Calculated properties

crystal	symmetry	method	remark	result
MnPb3Se2Te2	No. 6	PBEsol	not the ground state	unit cell volume (Z = 1) 240.5 Å³
Pd4Ge	No. 10	PBEsol	-	unit cell volume (Z = 1) 77.35 Å³; volume per atom 15.47 Å³
HgSTe4	No. 59	PBEsol	-	unit cell volume (12 atoms) 357.5 Å³
BaNiGe2	No. 166	r²SCAN	-	unit cell volume (hexagonal axes) 264.1 Å³; number of atoms in the cell 12; volume per atom 22.01 Å³
ZrSnO4	P21/c	PBEsol	-	unit cell volume 149.8 Å³; number of formula units Z 2
Mg6WTeO12	No. 148	PBEsol	-	unit cell volume (hexagonal axes, Z = 3) 658.9 Å³
Ag3Al2Si2O9	No. 141	r²SCAN	-	unit cell volume 2255 Å³; number of formula units Z 8; volume per atom 17.62 Å³
rutile-type zinc difluoride	-	SevenNet-l3i5 (machine-learned potential)	-	unit cell volume (Z = 2) 73.37 Å³
RbMnSb	No. 129	PBEsol	-	unit cell volume 177.4 Å³; number of atoms in the cell 6
L12 AgPt3	-	LDA	-	unit cell volume (4 atoms) 59.67 Å³
Y2MnFeO6	P21/c	r²SCAN	-	unit cell volume (Z = 2) 223.8 Å³; volume per atom 11.19 Å³
BaCa4O5	No. 87	r²SCAN	-	unit cell volume (20 atoms) 307.2 Å³; volume per atom 15.36 Å³
Nb4W2RuCu	No. 166	r²SCAN	-	unit cell volume (hexagonal axes, Z = 3) 389.0 Å³
Nd2Ni2O5	No. 55	PBE+U	-	unit cell volume (18 atoms) 224.8 Å³
ThV2O6(SeO3)	Pbcm	r²SCAN	-	unit cell volume 714.0 Å³; number of formula units Z 4
TiTa2Ru	No. 71	AM05	-	unit cell volume 127.6 Å³; number of atoms in the cell 8; volume per atom 15.95 Å³
Li4CdZnIn4Se4S6	P21/m	r2SCAN+rVV10	-	unit cell volume 948.8 Å³; number of formula units Z 2
TiSi2N4	No. 194	r²SCAN	-	unit cell volume 146.4 Å³; number of formula units Z 2; volume per atom 10.46 Å³
Ga3AlP2N2	No. 6	MACE-MPA-0 (machine-learned potential)	-	unit cell volume 125.4 Å³; number of atoms in the cell 8
NaLi2N9	No. 12	r2SCAN+D3(BJ)	-	unit cell volume 277.0 Å³; number of formula units Z 2
ScP2S4Br	No. 123	PET-MAD-S 1.6 (machine-learned potential)	-	unit cell volume 189.9 Å³; number of formula units Z 1
Ge2BiSbTe5	No. 8	PET-OMAD-S (machine-learned potential)	-	unit cell volume 550.1 Å³; number of atoms in the cell 18
TlB4N4	P2/m	r2SCAN+rVV10	-	unit cell volume (Z = 2) 223.2 Å³
GeHf3C3Sn	No. 156	PET-OMat-S (machine-learned potential)	-	unit cell volume 145.6 Å³; number of formula units Z 1
Li2CuMo2O8	No. 2	PBE	-	unit cell volume 148.7 Å³; number of atoms in the cell 13
MoRu2IrO8	No. 6	MACE-MPA-0 (machine-learned potential)	-	unit cell volume 135.5 Å³; number of atoms in the cell 12
wurtzite gallium(III) phosphide	No. 186	PBEsol	-	unit cell volume (Z = 2) 80.29 Å³
La7GaO12	No. 1	SevenNet-l3i5 (machine-learned potential)	-	unit cell volume 327.8 Å³; number of formula units Z 1
Co4Zn3Ge3	No. 164	r²SCAN	-	unit cell volume 132.6 Å³; number of atoms in the cell 10; volume per atom 13.26 Å³
SrRuGa	No. 129	MACE-MPA-0 (machine-learned potential)	-	unit cell volume 149.6 Å³; number of formula units Z 2
strontium orthogermanate	No. 11	revPBE0	-	unit cell volume (Z = 2) 228.7 Å³
BaHfGe2Cl	Cc	r²SCAN	-	unit cell volume 530.6 Å³; number of formula units Z 4